DFT results

r²SCAN predicts that MgHf3B8 (space group P6/mmm) has an electron-phonon resistivity at room temperature along the direction of highest conductivity of 7.23 micro-ohm cm, a maximum-to-minimum directional resistivity ratio of 1.02, a phonon-limited resistivity at 77 K from the Ziman formula (r2SCAN) of 0.51 micro-ohm cm, a r2SCAN relative temperature coefficient of the electron-phonon resistivity, d(ln ρ)/dT, at room temperature of 0.534 % per K, a Drude momentum relaxation time at room temperature calculated with r²SCAN of 40.2 fs and a ħω_p (r²SCAN) of 4.09 eV.